First-principles data

Formula  Symmetry  Theory  Result
TiMnIr2  No. 225  r2SCAN meta-GGA  states at the Fermi level per eV per atom of its element (Ti 3d) 0.20; states at the Fermi level per eV per atom of its element (Mn 3d) 0.069; states at the Fermi level per eV per atom of its element (Ir 5d) 0.066
BaZn4  No. 139  r2SCAN meta-GGA  states at the Fermi level per eV per atom of its element (Ba 5d) 1.10; states at the Fermi level per eV per atom of its element (Zn 3d) 0.006
RhZnIn  No. 63  r2SCAN meta-GGA  states at the Fermi level per eV per atom of its element (Rh 4d) 0.55; states at the Fermi level per eV per atom of its element (Zn 3d) 0.014; states at the Fermi level per eV per atom of its element (In 5s) 0.063; states at the Fermi level per eV per atom of its element (In 5p) 0.46
Sr2Ni15Cu2  No. 166  r2SCAN meta-GGA  states at the Fermi level per eV per atom of its element (Sr 4d) 0.18; states at the Fermi level per eV per atom of its element (Ni 3d) 1.06; states at the Fermi level per eV per atom of its element (Cu 3d) 0.18
La2NiAuC  P4/mmm  r2SCAN meta-GGA  states at the Fermi level per eV per atom of its element (La 5d) 0.91; states at the Fermi level per eV per atom of its element (La 4f) 0.12; states at the Fermi level per eV per atom of its element (Ni 3d) 0.76; states at the Fermi level per eV per atom of its element (Au 5d) 0.079; states at the Fermi level per eV per atom of its element (C 2p) 0.34
CaNi2CuGa4  No. 166  r2SCAN meta-GGA  states at the Fermi level per eV per atom of its element (Ca 3d) 0.32; states at the Fermi level per eV per atom of its element (Ni 3d) 0.48; states at the Fermi level per eV per atom of its element (Cu 3d) 0.12; states at the Fermi level per eV per atom of its element (Ga 4s) 0.042; states at the Fermi level per eV per atom of its element (Ga 4p) 0.34
Ni3Si2  No. 43  r2SCAN meta-GGA  states at the Fermi level per eV per atom of its element (Ni 3d) 0.30; states at the Fermi level per eV per atom of its element (Si 3p) 0.18
Ti2Sn  No. 139  r2SCAN meta-GGA  states at the Fermi level per eV per atom of its element (Ti 3d) 0.93; states at the Fermi level per eV per atom of its element (Sn 5s) 0.028; states at the Fermi level per eV per atom of its element (Sn 5p) 0.12